Calculated properties

| Compound | Symmetry | Method | Result |
|---|---|---|---|
| monoclinic AuCu5Sn6 | C2/m | GGA-PBE | unit cell volume (Z = 2) 483.5 Å³ |
| Cu | Fm-3m | SCAN | unit cell volume (4 atoms) 45.00 Å³; volume per atom 11.25 Å³ |
| Cr2AlB2 MAB phase | - | r2SCAN meta-GGA | unit cell volume (10 atoms) 93.90 Å³ |
| tetragonal In4GaP5 | I-4m2 | GGA-PBEsol | unit cell volume 485.6 Å³; number of formula units Z 2; volume per atom 24.28 Å³ |
| tetragonal ScCu2NiB | P4/mmm | GGA-PBEsol | unit cell volume 61.32 Å³; number of formula units Z 1 |
| rhombohedral MgZrN2 | R-3m | MACE-MPA-0+D3(BJ) (machine-learned potential) | unit cell volume (hexagonal axes, Z = 3) 135.7 Å³ |
| BaPd2In3 | Cmcm | r2SCAN meta-GGA | unit cell volume 579.8 Å³; number of formula units Z 4 |
| tetragonal ordered Rb0.75K0.25NaS | I4mm | AM05 | unit cell volume (24 atoms) 661.4 Å³ |